[DFT (r2SCAN)] Zr₃PdPt₂InAl₂ (Amm2): shear modulus = 68.2 GPa, Young's modulus = 178 GPa, Poisson ratio = 0.31, density = 9.46 g/cm³, hydrostatic bulk modulus = 153 GPa, universal anisotropy index = 0.75
[DFT (r2SCAN)] Y₅NiAg₄ (P4/mmm): shear modulus = 29.1 GPa, Young's modulus = 77.3 GPa, Poisson ratio = 0.33, density = 6.79 g/cm³, hydrostatic bulk modulus = 75.0 GPa, universal anisotropy index = 0.03
[DFT (r2SCAN)] Y5Zr3N8 (R-3m): shear modulus = 148 GPa, Young's modulus = 358 GPa
[DFT (r2SCAN)] YGeRuO₆ (P312): shear modulus = 78 GPa, Young's modulus = 204 GPa
[DFT (r2SCAN)] Ba₂In₃Ga₄Sn (P4̄m2): shear modulus = 23.6 GPa, Young's modulus = 60.4 GPa, Poisson ratio = 0.28, density = 6.35 g/cm³, hydrostatic bulk modulus = 46.2 GPa, universal anisotropy index = 0.98
[DFT (r2SCAN)] YHg3 (P63/mmc): shear modulus = 14.6 GPa, Young's modulus = 41.1 GPa, Poisson ratio = 0.40, density = 12.3 g/cm³, hydrostatic bulk modulus = 69.9 GPa, universal anisotropy index = 1.8
[r²SCAN+rVV10] C₁₉H₂₀O₄ (P1): shear modulus = 4.4 GPa, Young's modulus = 11.8 GPa, Poisson ratio = 0.35, density = 1.41 g/cm³, hydrostatic bulk modulus = 12.9 GPa, universal anisotropy index = 11
[r²SCAN+U+rVV10] Mn₂VO(PO₄)₂ (I4cm): shear modulus = 15 GPa, Young's modulus = 42 GPa
[r²SCAN+rVV10] Ca₂ScHfSb₄ (P2/m): shear modulus = 28.3 GPa, Young's modulus = 72.9 GPa, Poisson ratio = 0.29, density = 5.87 g/cm³, hydrostatic bulk modulus = 57.8 GPa, universal anisotropy index = 2.3
[DFT (r2SCAN)] CuPdSe (C2/m): shear modulus = 24.1 GPa, Young's modulus = 66.8 GPa, Poisson ratio = 0.39, density = 8.45 g/cm³, hydrostatic bulk modulus = 94.8 GPa, universal anisotropy index = 1.5
[DFT (r2SCAN)] Hf3TiN4 (R-3m): shear modulus = 175 GPa, Young's modulus = 434 GPa
[DFT (r2SCAN)] CaBeO₂ (P3₁21): shear modulus = 86 GPa, Young's modulus = 216 GPa
[DFT (r2SCAN)] CaYPd₂Al₄ (Amm2): shear modulus = 43.0 GPa, Young's modulus = 109 GPa, Poisson ratio = 0.27, density = 4.81 g/cm³, hydrostatic bulk modulus = 72.6 GPa, universal anisotropy index = 0.84
[DFT (r2SCAN)] Hf2Ga2Al3 (C2/m): shear modulus = 82.5 GPa, Young's modulus = 201 GPa, Poisson ratio = 0.22, density = 8.02 g/cm³, hydrostatic bulk modulus = 119 GPa, universal anisotropy index = 0.34
[DFT (r2SCAN)] Mn₅C₂ (C2/c): shear modulus = 79.8 GPa, Young's modulus = 201 GPa, Poisson ratio = 0.26, density = 6.85 g/cm³, hydrostatic bulk modulus = 138 GPa, universal anisotropy index = 2.1 [measured: density 7.36 g/cm³ (X-ray)]
[DFT (r2SCAN)] Sr2Cu3O5 (Cmmm): shear modulus = 58 GPa, Young's modulus = 149 GPa
[DFT (r2SCAN)] NpRu₆Ga₅ (Cmmm): shear modulus = 70 GPa, Young's modulus = 189 GPa
[DFT (r2SCAN)] Sc5CCl8 (C2/m): shear modulus = 26.5 GPa, Young's modulus = 64.2 GPa, Poisson ratio = 0.21, density = 2.94 g/cm³, hydrostatic bulk modulus = 34.4 GPa, universal anisotropy index = 0.80
[DFT (r2SCAN)] Ca₈PdAu₅ (I4̄): shear modulus = 14.2 GPa, Young's modulus = 38.4 GPa, Poisson ratio = 0.35, density = 6.39 g/cm³, hydrostatic bulk modulus = 44.1 GPa, universal anisotropy index = 1.6
[r²SCAN+rVV10] ZrSe₂S (P2₁/m): shear modulus = 23 GPa, Young's modulus = 59 GPa
[r²SCAN+rVV10] C16H10 (P21/c): shear modulus = 5.2 GPa, Young's modulus = 13.4 GPa, Poisson ratio = 0.28, density = 1.26 g/cm³, hydrostatic bulk modulus = 9.7 GPa, universal anisotropy index = 0.61
[r²SCAN+rVV10] Ba3Bi2O (Cmcm): shear modulus = 19 GPa, Young's modulus = 47 GPa
[DFT (r2SCAN)] MgRuZn (Imma): shear modulus = 58.8 GPa, Young's modulus = 153 GPa, Poisson ratio = 0.30, density = 6.73 g/cm³, hydrostatic bulk modulus = 128 GPa, universal anisotropy index = 0.33
[DFT (r2SCAN)] Ho₂O₂(SO₄) (C2/c): shear modulus = 55.4 GPa, Young's modulus = 147 GPa, Poisson ratio = 0.32, density = 7.34 g/cm³, hydrostatic bulk modulus = 139 GPa, universal anisotropy index = 0.66